Computed values

FrKAt2 (R-3m) by r2SCAN+rVV10 -> E above hull 37 meV atom⁻¹, density 5.23 g/cc, formation energy with SOC -1.382 eV per atom
Ag3BiSe3 (R3c) by r2SCAN+rVV10 -> E above hull 46 meV atom⁻¹, cohesive energy per atom 3.08 eV per atom, density 7.61 g/cc, formation energy with SOC -0.167 eV per atom
tetragonal Pb4MnS5 (I4, tetragonal) by r2SCAN+rVV10 -> E above hull 38 meV atom⁻¹, cohesive energy per atom 3.84 eV per atom, density 7.05 g/cc, formation energy with SOC -0.627 eV per atom
triclinic Pb2HgO2(SO4) (P-1, triclinic) by r2SCAN+rVV10 -> E above hull 0.0 meV atom⁻¹, cohesive energy per atom 4.06 eV per atom, density 7.71 g/cc, formation energy with SOC -1.288 eV per atom
Sr2Fe3O3S2 (Pbam) by r²SCAN -> E above hull 74 meV atom⁻¹, cohesive energy per atom 4.97 eV per atom, density 5.08 g/cc
tetragonal Rb2NbSBr5 (I4mm, tetragonal) by r2SCAN+rVV10 -> E above hull 0.0 meV atom⁻¹, cohesive energy per atom 3.60 eV per atom, density 4.12 g/cc
monoclinic Rb3LaF6 (C2/m, monoclinic) by r²SCAN -> E above hull 55 meV atom⁻¹, cohesive energy per atom 4.64 eV per atom, density 3.72 g/cc
RbLi2NbS4 (I-42m) by r2SCAN+rVV10 -> E above hull 48 meV atom⁻¹, cohesive energy per atom 4.25 eV per atom, density 2.74 g/cc
LiMnFeF6 (P321) by r2SCAN+U -> E above hull 0.0 meV atom⁻¹, density 3.82 g/cc
orthorhombic KCaBr3 (Cmcm, orthorhombic) by r2SCAN+rVV10 -> E above hull 0.0 meV atom⁻¹, cohesive energy per atom 3.72 eV per atom, density 3.37 g/cc
rhombohedral K3Ag3Bi2 (R-3m, rhombohedral) by r2SCAN+rVV10 -> E above hull 6 meV atom⁻¹, cohesive energy per atom 2.48 eV per atom, density 5.75 g/cc, formation energy with SOC -0.300 eV per atom
Hf3GeO8 (I-42m) by r²SCAN -> E above hull 12 meV atom⁻¹, cohesive energy per atom 7.11 eV per atom, density 9.43 g/cc, formation energy with SOC -3.298 eV per atom
trigonal SrPtV2O8 (P-3m1, trigonal) by r²SCAN -> E above hull 51 meV atom⁻¹, cohesive energy per atom 5.52 eV per atom, density 4.78 g/cc, formation energy with SOC -2.231 eV per atom
C14H22Cu3O16S2 (P-1) by r2SCAN+rVV10 -> E above hull 164 meV atom⁻¹, cohesive energy per atom 4.58 eV per atom, density 2.09 g/cc
hexagonal Nd(BF4)3 (P63/m, hexagonal) by r²SCAN (remark: 4f levels left out) -> E above hull 0.0 meV atom⁻¹, density 3.30 g/cc
monoclinic C15H17NO5S2 (P21, monoclinic) by r2SCAN+rVV10 -> E above hull 208 meV atom⁻¹, cohesive energy per atom 4.79 eV per atom, density 1.54 g/cc